Simulation summary

## YAg2P2 (space group I4/mmm)
DFT (PBEsol) results
cell volume: 178.6 Å³
number of atoms in the cell: 10

## NaVSi2O6 (space group C2/c)
r²SCAN+rVV10 results
unit cell volume (Z = 4): 422.0 Å³
volume per atom: 10.55 Å³

## Li2ZnHfS4 (space group P-42m)
BLYP results
unit cell volume: 182.9 Å³
number of atoms in the cell: 8

## ordered MgS0.2Te0.6Se0.2 (space group Cm)
r2SCAN meta-GGA results
unit-cell volume (20 atoms): 592.0 Å³